DFT results

| Formula | Space group | Method | p-type dopability limit above the valence band edge [eV] | n-type doping limit (E_CBM − EF) [eV] |
|---|---|---|---|---|
| Al4CO4 (aluminum tetraoxycarbide) | Cc | the study of doping limits (r²SCAN, against HSE06's band edges) | 1.47 | -0.24 |